DFT results

When Rb3TaTe2Se2 (Fmm2) is calculated with r2SCAN meta-GGA, the bandgap (r2SCAN, SOC not included) is 1.97 eV.

We ran r2SCAN meta-GGA on the Ba6PdCu (10-10) surface (P-31c) (outermost layer a half-occupied layer of Ba4Pd2, subsurface Ba4Cu) and found that its electron work function is 2.3 eV.

When W3Fe5 (P4/mmm) (pressurized to 4.5 GPa) is calculated with DFT (PBEsol), the lowest q = 0 optical phonon frequency ν_opt (minus sign if imaginary) is 83.89 cm^-1.

We ran RPA@PBEsol on Y2TiCoSi2 (P-4m2) (remark: doubtful: it includes the strain energy of another functional's geometry) and found that its formation energy from the elements is -0.7 eV atom⁻¹.